DFT results

* La8Rh3Co in R-3m, Zr substituting for La (next to 3 Rh), 1 in 16: r2SCAN+SOC density of states within about 0.4 eV of the Fermi energy 0.977 states/eV per atom